Calculated properties

With DFT (r2SCAN), we obtain for orthorhombic Al₂Ga₉Y₃(001) (space group Immm, #71) (remark: on (001), N next to Y, H to Ga and Y) a barrier to splitting adsorbed NH3 in r2SCAN of 1.37 eV, a barrier to splitting gaseous NH3 in r2SCAN of 0.29 eV, an energy of NH3's fragments side by side in r2SCAN of -0.45 eV and a transition-state energy for splitting NH3 in r2SCAN of 0.286 eV.